First-principles data

We ran r²SCAN on Mo<sub>2</sub>TiSi<sub>5</sub>Ge (space group C2, #5) and found that its conventional cell volume (18 atoms) is 248.1 Å³. We ran LDA on C34H24S2 (space group C2/c) and found that its cell volume V (240 atoms) is 2197 Å³ and its volume per atom is 9.154 Å³. When B1 CaTe is calculated with r²SCAN, the conventional cell volume (Z = 4) is 260.3 Å³. When SnGeS<sub>4</sub> (space group P2/m, #10) is calculated with PBE+D3(BJ), the cell volume V (6 atoms) is 125.3 Å³. When Pb<sub>4</sub>SSe<sub>2</sub>Te (space group R3m, #160) is calculated with HSE, the unit cell volume (hexagonal axes) is 716.5 Å³, the number of formula units Z is 3 and the volume per atom is 29.85 Å³. We ran PBE+D2 on 2H-YCuO<sub>2</sub> and found that its unit-cell volume is 121.2 Å³ and its number of atoms in the cell is 8. We ran GGA-PBEsol on K<sub>2</sub>CsOCl (space group P4/mbm, #127) and found that its volume of the unit cell is 292.5 Å³ and its number of formula units Z is 2. When Sr3MnFeO7 (space group I4mm) is calculated with r2SCAN+U, the cell volume (Z = 2) is 295.2 Å³. We ran HSE on Ga<sub>8</sub>Sb<sub>7</sub>P (space group F-43m, #216) and found that its cell volume is 1776 Å³ and its number of atoms in the cell is 64. When CuTaO3 (space group C2/m) is calculated with HSE, the unit-cell volume is 565.1 Å³ and the number of formula units Z is 8. When Ga<sub>2</sub>Se<sub>2</sub>S (space group Imm2, #44) is calculated with HSE, the cell volume is 246.6 Å³ and the number of atoms in the cell is 10. We ran r²SCAN on Ti<sub>3</sub>Sc<sub>2</sub>N<sub>4</sub> (space group P-3m1, #164) and found that its cell volume V (9 atoms) is 100.9 Å³ and its volume per atom is 11.21 Å³.